Crystal	Space group	Theory	Energy above hull [meV/atom]	Cohesive energy [eV/atom]	States at Fermi level [per eV per atom]	Unenhanced Sommerfeld coefficient [mJ/(mol K²)]	Density [g/cm³]	Formation energy with spin-orbit coupling [eV/atom]
As2HgSn	I-42d	r²SCAN+rVV10	18	2.62	0.005	0.048	6.93	-0.050